First-principles data

## platinum(IV) selenide (#164)
r2SCAN results
conventional cell volume (3 atoms): 69.78 Å³

## La3Au4Zn4 (#71)
r2SCAN results
unit cell volume: 491.7 Å³
number of formula units Z: 2

## CuZnMnGaO4 (#82)
r²SCAN+U results
cell volume V (16 atoms): 194.9 Å³

## PdPtSb2Se2 (P21)
r²SCAN+rVV10 results
cell volume: 257.9 Å³
number of formula units Z: 2

## rocksalt vanadium mononitride (#225)
SCAN results
conventional cell volume: 68.52 Å³
number of atoms in the cell: 8

## Ni6Li6Zn2SnGe (#42)
PBE results
volume of the conventional unit cell: 808.3 Å³
number of formula units Z: 4

## BaCaBeN2 (Cmcm)
AM05 results
volume of the unit cell (Z = 4): 345.7 Å³

## KMnPO4·H2O (#31)
r²SCAN+U+rVV10 results
volume of the conventional unit cell (Z = 2): 225.6 Å³

## RbNaPd4P4 (#26)
r2SCAN results
volume of the unit cell: 435.6 Å³
number of formula units Z: 2

## Ta5V (#123)
LDA results
unit cell volume (6 atoms): 99.28 Å³
volume per atom: 16.55 Å³

## KNaZn2P2 (#99)
HSE06 results
conventional cell volume: 128.8 Å³
number of formula units Z: 1

## CuFe2O4H (#166)
r²SCAN+rVV10 results
conventional cell volume (hexagonal axes, Z = 3): 240.2 Å³

## Sr3CdO4 (Pm-3m)
r²SCAN+rVV10 results
unit-cell volume (8 atoms): 127.5 Å³

## BaAl2Te2Se2 (#66)
r²SCAN+rVV10 results
volume of the conventional unit cell (Z = 4): 900.2 Å³

## InGa2Al2As5 (Cm)
PBE results
unit-cell volume: 494.5 Å³
number of formula units Z: 2

## Co (P6/mmm)
MEAM (force field) results
unit cell volume: 33.50 Å³
number of atoms in the cell: 3